First-principles data

Q: What does r²SCAN give for C2Cr5Se [Cmmm, orthorhombic]?
A: The unit cell volume (Z = 14) is 1447 Å³.

Q: What does PBE give for lutetium tantalate [P2/c, monoclinic]?
A: The unit cell volume (Z = 2) is 150.9 Å³.

Task: estimate the r2SCAN+rVV10 result for vanadium(II) chloride [Pmma, orthorhombic].
Answer: unit cell volume (Z = 6) 379.3 Å³

Task: estimate the r²SCAN result for Al5Ni2 [C2/c, monoclinic].
Answer: volume of the unit cell 396.2 Å³ and number of atoms in the cell 28

Q: What does r²SCAN give for Al2AsAu5Sr [P21/m, monoclinic]?
A: The cell volume (Z = 8) is 1444 Å³.

Task: estimate the vdW-DF2 result for CoMgSn2 [Cmcm, orthorhombic].
Answer: conventional cell volume 345.5 Å³ and number of atoms in the cell 16

Q: What does MACE-MPA-0 (machine-learned potential) give for lead titanate [Imma, orthorhombic]?
A: The cell volume V is 274.7 Å³ and the number of formula units Z is 4.

Task: estimate the r²SCAN result for titanium dioxide(H).
Answer: unit cell volume 307.7 Å³ and number of atoms in the cell 24